First-principles data

We ran MACE-MPA-0 (machine-learned potential) on Ca2Pd4SnGeSi2 [P4mm] (1:1 superlattice) and found that its bulk modulus is 83 GPa.
We ran MS1 on ScAgV2O7 [C2] (uniaxial [100] strain of -0.8%) and found that its theoretical band gap is 2.20 eV.
When a vacancy on the tellurium sublattice in sphalerite-type cadmium telluride (growth conditions most conducive to defect formation) is calculated with r2SCAN+rVV10 with HSE06 band edges (remark: further charges may be stable), the formation energy with Fermi level at valence band top (charge +2) is 0.23 eV and the formation energy with Fermi level at valence band top (charge 0) is 1.81 eV.
We ran r2SCAN on Pr3TaO7 [Cmcm] and found that its nearest neighbours (Ta–O) is 1.99 Å and its nearest neighbours (Pr–O) is 2.33 Å.
When Y6InSnC2 [Fm-3m] is calculated with LDA, the density of states within about 0.2 eV of the Fermi level is 0.296 states/eV per atom.
When a two-dimensional (2D) nanosheet of SnHgSe2 [R3m] (number of layers: 3) is calculated with r2SCAN+D3(BJ), the cleavage energy is 0.40 J/m2.
We ran LDA on SnHfO3 [R3m] (-4.5% isotropic strain within the (0001) plane) and found that its lowest optical phonon at the zone centre (negative if imaginary) is 131.5 cm⁻¹, its mean electronic relative permittivity is 5.979, its long-wavelength refractive index (mean over directions) is 2.445 and its birefringence (extraordinary less ordinary index) is -0.043.
We ran r2SCAN+U on the Ta–V antisite pair in trirutile Ta2VO6 (charge: 0) and found that its energy to exchange two nearby atoms is 0.79 eV.
We ran r2SCAN on LuPtIn [P-62m] and found that its electrons per atom (filled shells, Lu 5d) is 2.1, its band centre from the Fermi level (filled shells, Lu 5d) is -2.84 eV, its electrons per atom (filled shells, Lu 4f) is 14, its band centre from the Fermi level (filled shells, Lu 4f) is -5.07 eV, its electrons per atom (filled shells, Pt 5d) is 9.0 and its band centre from the Fermi level (filled shells, Pt 5d) is -3.50 eV.
We ran r2SCAN on Ga(SeO4)F [C2/c] and found that its mean electron effective mass is 0.49 m_e.
When NiPt2 [Pnma] is calculated with r2SCAN, the site moments (Ni) is 1.15 μB.
We ran r2SCAN+U on BaCoNb2O8 [P-1] (at 600 K) and found that its median speed (heat carriers along the worst direction) is 1.3 km/s and its median lifetime (heat carriers along the worst direction) is 1.1 ps.
When cubic RuAl(110) on hexagonal TaB2(10-11) is calculated with r2SCAN+rVV10, the work of separation is 4.21 J/m², the shortest distance across is 2.12 Å and the contact potential is 0.282 eV.
We ran HSE06 + SOC on Ba5As2OS [Cmc21] and found that its undoped carriers of each sign (600 K) is 6.1e+14 per cm³ and its undoped carriers of each sign (900 K) is 4.8e+16 per cm³.
When orthorhombic Pd3Te2(021) on orthorhombic Li2PdO2(001) is calculated with r2SCAN+rVV10, the shortest distance across is 2.26 Å and the interface dipole is 1.21 eV.
We ran HSE06 on NaPuMoO4(SO4) [I-4] and found that its theoretical least direct gap is 2.79 eV.